Computed values

## Cr2RhWO8 (Cmmm)
r2SCAN+U results
unit cell volume: 249.1 Å³
number of formula units Z: 2
volume per atom: 10.38 Å³